Computed values

H–Si–CH2–Si(NH)(O)–OCH3 surface dimer (ε = −1%)
functional: VASP (PBE, half hole)
N 1s shift: -0.78 eV
Si 2p shift of the right atom: 2.74 eV